When rhombohedral Sc2Zr2Ir3 (R-3m) is calculated with r²SCAN, the B_0 is 154 GPa.